First-principles data

| Compound | Symmetry | System | Theory | Average transverse strain [%] |
|---|---|---|---|---|
| phenacite-type Zn2GeO4 | - | -3% uniaxial strain along [0001] | DFT-HSE06 | 0.925 |
| BaB2GeO6 | No. 148 | +0.75% uniaxial strain along [0001] | DFT-r2SCAN | -0.176 |
| CsCuC2 | No. 131 | +1.5% uniaxial strain along [110] | DFT-r2SCAN | -0.733 |
| LaF3 | P63/mmc | +2% uniaxial strain along [0001] | DFT-PBEsol | -0.399 |
| LiIn5S4Se4 | P-42m | +2% uniaxial strain along [110] | DFT-r2SCAN | -0.548 |
| zircon-type ScVO4 | I41/amd | -3.6% uniaxial strain along [001] | DFT-HSE06 | 1.171 |
| Hg4SSeTe2 | I-42m | +1.2% uniaxial strain along [110] | DFT-r2SCAN | -0.436 |
| RuPt2Al4 | No. 166 | -2% uniaxial strain along [0001] | DFT-r2SCAN | 0.525 |
| Ta2W4Mo | No. 166 | +1.6% uniaxial strain along [0001] | DFT-r2SCAN | -0.519 |
| Ni3Au2Zn3 | P-4m2 | -0.75% uniaxial strain along [001] | DFT-r2SCAN | 0.297 |